rSCAN gives B1 tantalum(IV) carbide a volume of the unit cell (8 atoms) of 88.80 Å³ and a volume per atom of 11.10 Å³.

DFT (r2SCAN) gives Sc5Ag [Cm] a cell volume of 280.2 Å³ and a number of atoms in the cell of 12.

DFT (PBE) gives ErNi10Si2 [P4/nmm] a unit cell volume of 308.9 Å³, a number of formula units Z of 2 and a volume per atom of 11.88 Å³.

PET-MAD-S 1.6 (machine-learned potential) gives TaNbRu3 [I4mm] a volume of the unit cell (10 atoms) of 156.7 Å³.

r²SCAN+rVV10 gives SnReS4 [P3m1] a unit-cell volume of 122.6 Å³ and a number of atoms in the cell of 6.

hybrid DFT (HSE06) predicts that Sc2Ni2Pb [Immm] has a conventional cell volume (Z = 2) of 175.6 Å³ and a volume per atom of 17.56 Å³.

DFT (PBEsol) gives Sr4Ag2Cu2BiAs3 [Imm2] a unit cell volume of 586.8 Å³ and a number of formula units Z of 2.

DFT (r2SCAN) gives Al4NP2As [R3m] a cell volume V (hexagonal axes) of 440.2 Å³, a number of formula units Z of 3 and a volume per atom of 18.34 Å³.

DFT (r2SCAN) gives Pd4GaGe3 [Cm] a volume of the conventional unit cell (Z = 2) of 262.2 Å³.

r²SCAN+rVV10 gives MoTeSe [C2/m] a unit cell volume (12 atoms) of 284.3 Å³.

DFT (r2SCAN) predicts that Rh2Si3Bi [P2/m] has a conventional cell volume of 1295 Å³ and a number of formula units Z of 12.

DFT (PBEsol) gives zircon lutetium vanadate a unit cell volume of 304.7 Å³ and a number of formula units Z of 4.

r²SCAN+U gives Sr3MnFeO7 [I4mm] a conventional cell volume (Z = 2) of 295.2 Å³ and a volume per atom of 12.30 Å³.

r²SCAN+rVV10 gives LiGeSi3As4 [Cm] a cell volume of 875.9 Å³ and a number of atoms in the cell of 36.

r²SCAN+rVV10 gives CuIr2 [P-3m1] a cell volume V of 40.08 Å³ and a number of atoms in the cell of 3.

SevenNet-l3i5 (machine-learned potential) gives Cu2AlFeS4 [I-4] a volume of the conventional unit cell of 298.1 Å³ and a number of atoms in the cell of 16.

MACE-MPA-0 (machine-learned potential) predicts that Au2MgZn [P4/mmm] has a unit cell volume of 67.98 Å³ and a number of atoms in the cell of 4.

PET-MAD-S 1.6+D3(BJ) (machine-learned potential) predicts that half-Heusler TaRuSb has a volume of the conventional unit cell (12 atoms) of 228.8 Å³ and a volume per atom of 19.06 Å³.

DFT (PBE) gives Ta2ZnSi [Pmmm] a conventional cell volume of 63.43 Å³, a number of formula units Z of 1 and a volume per atom of 15.86 Å³.

rVV10 predicts that rock-salt InSe [Fm-3m] has a unit cell volume of 214.1 Å³, a number of atoms in the cell of 8 and a volume per atom of 26.77 Å³.

DFT (r2SCAN) gives CuRuF7 [Imma] a cell volume (Z = 4) of 531.0 Å³.

MACE-MPA-0 (machine-learned potential) gives CsRbAgP [P21/m] a cell volume (8 atoms) of 268.4 Å³.

r²SCAN+rVV10 gives NbTeI [R3m] a volume of the unit cell (hexagonal axes, Z = 12) of 1049 Å³.

DFT (PBE) predicts that Zr2NbC3 [Immm] has a conventional cell volume of 148.7 Å³, a number of formula units Z of 2 and a volume per atom of 12.39 Å³.

r²SCAN+D4 predicts that LaScSe3 [Cmcm] has a cell volume V (20 atoms) of 501.2 Å³.

r²SCAN+rVV10 gives SrRuP [P4/nmm] a unit cell volume of 144.2 Å³ and a number of formula units Z of 2.

PET-OMAD-S (machine-learned potential) predicts that Zn6LaSc [P4/mmm] has a volume of the conventional unit cell (Z = 1) of 140.4 Å³.

DFT (PBEsol) predicts that ZrSiO4 (zirconium(IV) silicate) [I-4m2] has a unit cell volume of 280.9 Å³, a number of formula units Z of 2 and a volume per atom of 23.41 Å³.

hybrid DFT (HSE06) predicts that CuScCl4 [I-4] has a unit cell volume (Z = 2) of 358.1 Å³.

DFT (PBEsol) predicts that Fe2Pd9Cu [P4/mmm] has a unit cell volume of 167.6 Å³, a number of formula units Z of 1 and a volume per atom of 13.97 Å³.

PET-OMAD-S (machine-learned potential) gives wurtzite InAs [P63mc] a unit cell volume (Z = 2) of 113.1 Å³.

PET-OMat-S (machine-learned potential) predicts that zinc-blende gallium monoarsenide [F-43m] has a unit-cell volume of 190.6 Å³, a number of atoms in the cell of 8 and a volume per atom of 23.83 Å³.